Calculated properties

Q: What does mBEEF give for Ti8Fe3Ni [P422] (with the lattice vectors of Zr8Fe3Ni)?
A: The density of states N(E) averaged over approximately E_F ± 0.4 eV is 1.296 states/eV per atom.

Q: What does r2SCAN+SOC give for Si(Ge) in FeAl6Ge2 [P31m] (1 in every 12 substituted) (remark: doubtful: the cells may differ in a second way, such as a distortion that only some of them made, so their differences needn't come from the stated change)?
A: The density of states N(E) averaged over approximately E_F ± 0.4 eV is 0.259 states/eV per atom.

Q: What does DFT-r2SCAN give for La3Ir7Pd2 [R-3m]?
A: The density of states N(E) averaged over approximately E_F ± 0.4 eV is 0.768 states/eV per atom.

Q: What does DFT-PBEsol give for In(Sb) (next to 3 Cr and 3 Fe) in CrFe3Sb4 [P-3m1] (1 in every 16 substituted)?
A: The density of states N(E) averaged over approximately E_F ± 0.4 eV is 0.992 states/eV per atom, the spin polarization ratio near the Fermi energy is -22.52 %, the cell spin magnetic moment is 21.92 Bohr magnetons and the maximum local spin moment is 2.604 Bohr magnetons.

Q: What does DFT-PBEsol give for neutral V(Ge) in IrGe2 [Fm-3m] (24 atoms per supercell)?
A: The density of states N(E) averaged over approximately E_F ± 0.4 eV is 0.508 states/eV per atom.

Task: estimate the BEEF-vdW result for neutral V(Ti) (site 1 of 2) in Ti6C5F [C2/m] (36 atoms per supercell).
Answer: density of states N(E) averaged over approximately E_F ± 0.4 eV 0.274 states/eV per atom

Task: estimate the DFT-PBEsol result for BaCoO2 [Cmme] (-1.5% biaxial strain parallel to (010)).
Answer: density of states N(E) averaged over approximately E_F ± 0.4 eV 0.782 states/eV per atom, maximum local spin moment 1.972 Bohr magnetons and mean in-plane stress σ_∥ (positive = tensile) -3.372 GPa

Task: estimate the DFT-r2SCAN result for neutral Zr(Nb) (site 2 of 2) in ZrNb4CrC6 [P2/m] (24 atoms per supercell) (remark: not the ground state).
Answer: density of states N(E) averaged over approximately E_F ± 0.4 eV 0.308 states/eV per atom, spin polarization ratio near the Fermi energy 11.58 %, cell spin magnetic moment 4.634 Bohr magnetons and maximum local spin moment 2.381 Bohr magnetons